According to PET-OMat-S (machine-learned potential), Pb₃Bi₂ in P-3m1 (remark: doubtful: it relaxed to a cell whose proportions differ from the given one's by over 8%) has a cell volume of 180.3 Å³ and a number of formula units Z of 1.
According to r2SCAN+D4, chalcopyrite magnesium silicon diphosphide has a unit-cell volume (Z = 4) of 330.4 Å³.
According to r2SCAN+rVV10, LaGaSe₂ in Pm has a volume of the unit cell (4 atoms) of 98.36 Å³ and a volume per atom of 24.59 Å³.
According to r²SCAN, L12 Pt₃Cd has a cell volume of 64.51 Å³ and a number of atoms in the cell of 4.
At the Buckingham (force field) level, TiO₂ (titanium(IV) oxide) in P3₁21 shows a unit cell volume of 192.6 Å³ and a number of atoms in the cell of 9.
According to r²SCAN, PbSi₇ in R3 has a unit cell volume (hexagonal axes) of 482.7 Å³, a number of atoms in the cell of 24 and a volume per atom of 20.11 Å³.
According to PBEsol, MgMn₄Se₂Te₃ in I-4m2 has a unit cell volume of 565.0 Å³ and a number of formula units Z of 2.
According to Stillinger-Weber (force field), Zn₄SeTe₂S in P1 has a cell volume V of 199.4 Å³ and a number of formula units Z of 1.
According to PBEsol, Sr₃PBr₃ in Pm-3m has a cell volume of 230.1 Å³, a number of atoms in the cell of 7 and a volume per atom of 32.88 Å³.
According to PBEsol, TaTi2Fe3As3 in Amm2 has a volume of the conventional unit cell (18 atoms) of 238.2 Å³ and a volume per atom of 13.23 Å³.
At the PBE level, CrB-type tungsten monoboride shows a volume of the conventional unit cell of 84.08 Å³ and a number of atoms in the cell of 8.
According to PBEsol, Pt2Si in P63/mmc has a cell volume of 87.56 Å³ and a number of atoms in the cell of 6.
At the PET-OMAD-S (machine-learned potential) level, Ti₃MoSi₂ in Cmmm shows a cell volume V of 175.8 Å³ and a number of formula units Z of 2.
At the r²SCAN level, YAlN2 in P2/m shows a unit cell volume of 140.2 Å³ and a number of formula units Z of 3.
According to PET-MAD-S 1.6 (machine-learned potential), K₄CuBr₅ in R3m has a conventional cell volume (hexagonal axes, 30 atoms) of 1269 Å³.
According to HSE06, NaYOsH₆ in F-43m has a unit cell volume (36 atoms) of 345.5 Å³.
According to PBEsol, Cd₄FeOTe₄ in I-4 has a cell volume V of 562.5 Å³, a number of formula units Z of 2 and a volume per atom of 28.13 Å³.
At the PBE level, BiAlO₃ in R3m shows a unit cell volume (hexagonal axes, Z = 3) of 173.1 Å³.
At the PBE level, CaTiO₃ (calcium titanium trioxide) in R3m shows a unit-cell volume (hexagonal axes) of 179.0 Å³, a number of formula units Z of 3 and a volume per atom of 11.93 Å³.
According to MACE-MPA-0 (machine-learned potential), B11 TiAg has a cell volume (Z = 2) of 70.38 Å³.
According to AM05, NaInS₂ in R3m has a conventional cell volume (hexagonal axes, Z = 3) of 259.0 Å³.
According to r²SCAN, FeCoNi₃Pt₃ in C2/m has a cell volume (Z = 2) of 205.9 Å³.
According to LDA, KHBr2 in I4/mcm has a unit cell volume (Z = 4) of 391.3 Å³.
At the r²SCAN level, Hf₆NiGe₂ in P-62m shows a unit cell volume (9 atoms) of 170.4 Å³.
According to PBEsol, ordered Mo₀.₅W₀.₅Se₃ in C2/m has a unit-cell volume (32 atoms) of 686.5 Å³ and a volume per atom of 21.45 Å³.
According to r²SCAN, YPt₂Si in Pnma has a unit cell volume of 279.0 Å³, a number of formula units Z of 4 and a volume per atom of 17.44 Å³.
At the r2SCANh level, TiSn₇O₈(SO₄)₈ in P-1 shows a unit cell volume (Z = 1) of 728.6 Å³.
At the r²SCAN level, Pd2Ge in P4/nmm shows a unit cell volume of 93.06 Å³ and a number of atoms in the cell of 6.
At the RPBE level, cubic cesium cadmium trichloride in Pm-3m shows a unit cell volume of 162.5 Å³, a number of formula units Z of 1 and a volume per atom of 32.50 Å³.
According to PBE, CaErNi₄ in F-43m has a unit-cell volume (Z = 4) of 366.0 Å³.
According to PBEsol, Zr₃GeO₈ in P-4m2 has a unit cell volume of 130.6 Å³ and a number of formula units Z of 1.
At the HSE03 level, MnFe₂Ge₃ in Cmmm (remark: doubtful) shows a unit cell volume of 194.6 Å³, a number of formula units Z of 2 and a volume per atom of 16.22 Å³.